First-principles data

When BaMg<sub>2</sub>AgSi (#107) is calculated with GGA-PBEsol, the unit cell volume is 244.0 Å³ and the number of formula units Z is 2.
When NaZnMoO<sub>4</sub>(OH) (#62) is calculated with r²SCAN, the unit cell volume (36 atoms) is 442.1 Å³ and the volume per atom is 12.28 Å³.
We ran r²SCAN on YTc<sub>2</sub> (#227) and found that its unit cell volume is 442.3 Å³ and its number of formula units Z is 8.
When rhombohedral perovskite LaCoO<sub>3</sub> is calculated with r2SCAN+U, the unit cell volume (hexagonal axes, 30 atoms) is 334.8 Å³.
We ran r²SCAN on WPd<sub>12</sub> (#204) and found that its unit cell volume (Z = 2) is 403.3 Å³.
When ThPdSn (#216) is calculated with r2SCAN+rVV10, the unit cell volume (Z = 4) is 309.0 Å³ and the volume per atom is 25.75 Å³.
We ran r²SCAN on Sr2CdNpO6 (P21/c) and found that its unit cell volume (Z = 2) is 296.4 Å³ and its volume per atom is 14.82 Å³.
When LiLuC2O6 (R-3) is calculated with LDA, the unit cell volume (hexagonal axes, Z = 3) is 295.9 Å³.
When Au6In3Al (P21/m) is calculated with r²SCAN, the unit cell volume is 399.6 Å³ and the number of formula units Z is 2.
When Cs<sub>2</sub>O (#166) is calculated with SevenNet-l3i5 (machine-learned potential), the unit cell volume (hexagonal axes, Z = 3) is 353.0 Å³ and the volume per atom is 39.22 Å³.
When Bi<sub>3</sub>InS<sub>6</sub> (#160) is calculated with r²SCAN, the unit cell volume (hexagonal axes) is 788.7 Å³ and the number of formula units Z is 3.
We ran r²SCAN on Hf<sub>3</sub>Mo<sub>5</sub>Si<sub>4</sub> (#6) and found that its unit cell volume (12 atoms) is 191.9 Å³ and its volume per atom is 15.99 Å³.
When NaMgSb (#36) is calculated with r²SCAN, the unit cell volume (Z = 4) is 388.7 Å³.
We ran GGA-PBEsol on Cd<sub>3</sub>Mg<sub>5</sub> (#25) and found that its unit cell volume is 170.3 Å³, its number of formula units Z is 1 and its volume per atom is 21.28 Å³.
We ran PBE+D3 on MgTl<sub>2</sub>N<sub>2</sub> (#166) and found that its unit cell volume (hexagonal axes) is 242.5 Å³, its number of formula units Z is 3 and its volume per atom is 16.17 Å³.
We ran HSE on TlGa<sub>3</sub>Al<sub>2</sub>N<sub>6</sub> (#156) and found that its unit cell volume (Z = 1) is 142.5 Å³.
We ran MACE-MPA-0 (machine-learned potential) on HfS (I41md) and found that its unit cell volume is 138.4 Å³, its number of atoms in the cell is 8 and its volume per atom is 17.30 Å³.
We ran PBE+D3 on CaCu2PbSe4 (I-4) and found that its unit cell volume (16 atoms) is 430.6 Å³.
We ran HSE on NaO3 (P21) (remark: doubtful: it relaxed to a cell whose proportions differ from the given one's by over 8%) and found that its unit cell volume is 108.5 Å³ and its number of formula units Z is 2.
When Be<sub>4</sub>MoO<sub>7</sub> (#216) is calculated with r²SCAN, the unit cell volume (Z = 4) is 435.8 Å³.
We ran GGA-PBEsol on Ga<sub>3</sub>AlAs<sub>2</sub>Sb<sub>2</sub> (#8) and found that its unit cell volume is 412.0 Å³, its number of formula units Z is 2 and its volume per atom is 25.75 Å³.
When In<sub>5</sub>N<sub>3</sub>As<sub>2</sub> (#166) is calculated with r²SCAN, the unit cell volume (hexagonal axes) is 494.5 Å³ and the number of formula units Z is 3.
We ran rVV10 on Ga<sub>2</sub>Se<sub>2</sub>S (#8) and found that its unit cell volume (Z = 4) is 466.2 Å³.
We ran GGA-PBEsol on AlFe<sub>3</sub>O<sub>6</sub> (#146) and found that its unit cell volume (hexagonal axes) is 282.0 Å³ and its number of formula units Z is 3.
When CuBi<sub>3</sub>O<sub>6</sub> (#10) is calculated with PBEsol+U, the unit cell volume (Z = 1) is 143.9 Å³.
We ran GGA-PBE on CuAu-ordered InGaP<sub>2</sub> (#115) and found that its unit cell volume (4 atoms) is 94.85 Å³.
When Sr<sub>2</sub>ScBiO<sub>6</sub> (#225) is calculated with r²SCAN, the unit cell volume is 564.1 Å³, the number of formula units Z is 4 and the volume per atom is 14.10 Å³.
We ran r²SCAN on Pd<sub>2</sub>AuGa<sub>2</sub> (#127) and found that its unit cell volume (10 atoms) is 153.8 Å³.
We ran PET-OMat-S (machine-learned potential) on Fe3Ni3C2 (C2) and found that its unit cell volume is 158.2 Å³, its number of atoms in the cell is 16 and its volume per atom is 9.885 Å³.
When AlBAs2 (P-3m1) is calculated with vdW-DF, the unit cell volume (Z = 2) is 164.1 Å³.
We ran r²SCAN on Mn<sub>4</sub>ScN<sub>5</sub> (#166) and found that its unit cell volume (hexagonal axes, 30 atoms) is 288.9 Å³.
When MgSn<sub>4</sub>Se<sub>5</sub> (#166) is calculated with r²SCAN, the unit cell volume (hexagonal axes) is 782.0 Å³ and the number of atoms in the cell is 30.